compound, symmetry, system, functional, remark, result
cubic Ti3Sn, No. 221, +0.8% biaxial strain in the (001) plane, vdW-DF2, "doubtful: the average over energy may be far from the value at the Fermi level itself, and can even change the other way", density of states N(E) averaged over approximately E_F ± 0.2 eV 1.659 states/eV per atom
tetragonal MnPd9Au2, No. 123, "Cu incorporated on the Au sublattice (Cu_Au), 1 in 4", HSE, -, density of states N(E) averaged over approximately E_F ± 0.4 eV 0.468 states/eV per atom; highest spin magnetic moment among all atomic sites 4.464 μ_B
hexagonal BaPdS3, No. 194, -, MACE-MPA-0 (machine-learned potential), -, heat of formation -0.90 eV atom⁻¹
orthorhombic In4GaScN6, No. 25, -, rSCAN, -, orientationally averaged effective hole mass (harmonic average) 0.315 mₑ
orthorhombic BiMgGaS4, No. 74, -, r²SCAN, -, ratio of bulk modulus to shear modulus 2.31; P-wave velocity V_P 5.00 km s⁻¹; shear sound velocity 2.62 km s⁻¹; mean acoustic wave velocity 2.93 km s⁻¹; characteristic Debye temperature Θ 310 K; amorphous limit of the lattice thermal conductivity 0.72 W m-1 K-1
rhombohedral Mn3SiC, No. 166, -, r²SCAN, -, computed bandgap energy 0.00 eV
tetragonal Fe5Si2B, No. 140, "j: 0.95, double counting: fixed, bands: r2scan, kelvin: 600", "r2SCAN+DMFT at 600 K with J = 0.95 eV and a fixed double counting, paramagnetic", -, computed paramagnetic-phase band gap from dynamical mean-field theory 0.0 eV; largest screened local moment along one axis from paramagnetic DMFT 1.08 μ_B; largest DMFT instantaneous on-site magnetic moment (z component) 1.99 μ_B
trigonal HfTi2SiC4, No. 156, -, SevenNet-0 (machine-learned potential), doubtful: it relaxed to a cell whose proportions differ from the given one's by over 8%, incompressibility 171 GPa
orthorhombic Mg3Pd2Cu, No. 65, -, r²SCAN, -, Pd 4d PDOS per atom integrated over occupied states 9.7; band center ε_4d − E_F of occupied Pd states -3.24 eV; Cu 3d PDOS per atom integrated over occupied states 9.9; band center ε_3d − E_F of occupied Cu states -3.06 eV
stannite Cu2ZnSiTe4, -, "(001) surface, outermost layer half a layer of Cu, subsurface 2 Te", r2SCAN+rVV10, -, isotropic part of the surface stress tensor (positive for tension) 0.0 N/m
tetragonal Ti2TaOs, No. 123, -, DFT-LDA, -, density of states N(E) averaged over approximately E_F ± 0.2 eV 0.880 states/eV per atom; ⟨v_F⟩ 3.979 10⁵ m/s
orthorhombic Ca3TaN3, No. 63, "XPS Ta 4f signal, reference: tantalum, in space group 229", r²SCAN, -, core-electron binding energy (CEBE) measured from the VB top 22.62 eV; XPS binding energy shift 1.02 eV; initial-state shift -0.14 eV; screening contribution to ΔE_B 1.16 eV